Simulation summary

BaSi(PO4)2 (C2/m), Cl on O's site, site 4i at 0.32 0 0.88, in the growth that favours it most | r2SCAN with HSE06 band edges | formation energy with Fermi level at valence band top (charge +1): -1.44 eV | formation energy with Fermi level at valence band top (charge 0): 3.00 eV | formation energy with Fermi level at valence band top (charge -1): 6.96 eV